DFT results

Task: estimate the r2SCAN+rVV10 result for layered LiNbO₂(0001) with a hexagonal ZnO(11-20) overlayer.
Answer: work per unit area to separate the interface into two free surfaces 1.37 J/m^2, minimum distance across the interface d_min 1.85 Å and interface dipole 2.82 eV

Task: estimate the r2SCAN+rVV10 result for cubic CaF₂(111) with a rhombohedral MgPdF₆(0001) overlayer.
Answer: work per unit area to separate the interface into two free surfaces 0.41 J/m^2, minimum distance across the interface d_min 1.90 Å and interface dipole 1.50 eV

Task: estimate the r2SCAN+rVV10 result for monoclinic XeF₃(10-1) with a rhombohedral NiS(02-21) overlayer (remark: this method failed a lab check: work of separation).
Answer: work per unit area to separate the interface into two free surfaces 1.03 J/m^2

Q: What does r2SCAN+rVV10 give for P63mc AlN(0001)A on P63/mmc WS2(0001)?
A: The work per unit area to separate the interface into two free surfaces is 0.725 J/m^2, the minimum distance across the interface d_min is 2.57 Å and the interface dipole is 0.242 eV.

Q: What does r2SCAN+rVV10 give for trigonal MgBr₂(0001) with a cubic NaF(100) overlayer?
A: The work per unit area to separate the interface into two free surfaces is 0.20 J/m^2, the minimum distance across the interface d_min is 3.11 Å and the interface dipole is -0.21 eV.

Q: What does r2SCAN+rVV10 give for Pnma SrHfO3(010) on Fm-3m CaS(100)?
A: The work per unit area to separate the interface into two free surfaces is 1.82 J/m^2, the minimum distance across the interface d_min is 2.44 Å and the interface dipole is -0.441 eV.

Q: What does r2SCAN+rVV10 give for cubic Si(100) with a cubic CaO(100) overlayer?
A: The work per unit area to separate the interface into two free surfaces is 1.01 J/m^2, the minimum distance across the interface d_min is 1.73 Å and the interface dipole is -3.35 eV.

Task: estimate the r2SCAN+rVV10 result for orthorhombic Ca₂Si(001) with a monoclinic HfZrO₄(001) [ferroelectric hafnia (100)] overlayer.
Answer: work per unit area to separate the interface into two free surfaces 1.31 J/m^2, minimum distance across the interface d_min 2.30 Å and interface dipole 1.15 eV

Task: estimate the r2SCAN+rVV10 result for P-4m2 Ga2AsP(100) [zincblende (110)] on Cmcm BaPdS2(010), fit 2.
Answer: work per unit area to separate the interface into two free surfaces 0.691 J/m^2, minimum distance across the interface d_min 2.46 Å and interface dipole 2.24 eV

Q: What does r2SCAN+rVV10 give for anti-bixbyite Mg₃P₂(100) with a rhombohedral ZrCl₂(0001) overlayer?
A: The work per unit area to separate the interface into two free surfaces is 0.22 J/m^2, the minimum distance across the interface d_min is 2.54 Å and the interface dipole is -0.31 eV.

Q: What does r2SCAN+rVV10 give for I-42d CuGaS2(110) on Fm-3m MnS(100)?
A: The work per unit area to separate the interface into two free surfaces is 0.68 J/m^2, the minimum distance across the interface d_min is 2.38 Å and the interface dipole is 1.12 eV.

Q: What does r2SCAN+rVV10 give for I41/amd MoB(001) on P63mc CdSe(10-10) (remark: this method failed a lab check: work of separation)?
A: The work per unit area to separate the interface into two free surfaces is 0.95 J/m^2.

Q: What does r2SCAN+rVV10 give for rhombohedral Bi₂Se₃(0001) with a cubic CdSe(111)A overlayer?
A: The work per unit area to separate the interface into two free surfaces is 0.238 J/m^2 and the minimum distance across the interface d_min is 2.70 Å.

Task: estimate the r2SCAN+rVV10 result for I4/mmm Ba4Sb2O(001) on I4/mmm Bi2O2Se(112).
Answer: work per unit area to separate the interface into two free surfaces 1.23 J/m^2 and minimum distance across the interface d_min 2.63 Å

Task: estimate the r2SCAN+rVV10 result for orthorhombic YAlO₃(001) with an orthorhombic ScSi(001) overlayer (remark: this method failed a lab check: work of separation).
Answer: work per unit area to separate the interface into two free surfaces 1.60 J/m^2

Q: What does r2SCAN+rVV10 give for P-6m2 MoC(11-20) on P42/mnm MoO2(100), fit 3?
A: The work per unit area to separate the interface into two free surfaces is 4.62 J/m^2, the minimum distance across the interface d_min is 2.06 Å and the contact potential difference is -2.04 eV.